Computed values

RbCa(CO3)F in P-6m2 by r²SCAN -> distance between the nearest carbon and oxygen atoms 1.28 Å, distance between the nearest calcium and fluorine atoms 2.29 Å, distance between the nearest rubidium and oxygen atoms 2.84 Å
Ti$_{2}$Pt$_{3}$Cu$_{3}$ in R32 by r²SCAN -> ε″ (interband, 0.5 eV) 29, ε″ (interband, 0.75 eV) 26, ε″ (interband, 1 eV) 23, ε″ (interband, 1.25 eV) 24, ε″ (interband, 1.5 eV) 25, ε″ (interband, 2 eV) 24
Nb$_{5}$Ag in Cmmm, +1.5% [100] uniaxial strain by HSE06 -> calculated band gap E$_{g}$ 0.00 eV
Li$_{3}$Mg$_{2}$NpS$_{6}$ in C2/m by r²SCAN -> principal component of the electric field gradient at the magnesium site 0.065 ×10²¹ V/m², magnesium electric field gradient (EFG) asymmetry parameter 0.45, Mg quadrupolar coupling magnitude 0.314 MHz, highest Mg NQR frequency 0.091 MHz
HfCu$_{2}$Ga$_{2}$ in I4/mmm by r²SCAN -> bare plasma frequency ω$_{pl}$ 5.98 eV, Fermi-surface rms average of v$_{F}$ 7.85 ×10⁵ m/s, λ × ρ$_{0}$ 11.1 ×10⁻¹⁶ Ω m², minimum plasma energy ħω_p 5.57 eV, largest principal plasma frequency 6.71 eV, resistivity–mean free path product along the best axis 8.44 ×10⁻¹⁶ Ω m²
Sc$_{2}$NiRh in Fm$\bar{3}$m by r²SCAN -> Fermi-level density of states 0.61 per eV per atom
Ag$_{2}$O(SeO$_{4}$) in Pnnm by r²SCAN -> principal component of the electric field gradient at the selenium site 7.14 ×10²¹ V/m², selenium electric field gradient (EFG) asymmetry parameter 0.46
Co2Ge3Se3 in R-3 by r²SCAN shifted to the HSE06 gap -> refractive index perpendicular to the c axis at 589 nm 5.06, refractive index at 589 nm for light polarized along c 5.08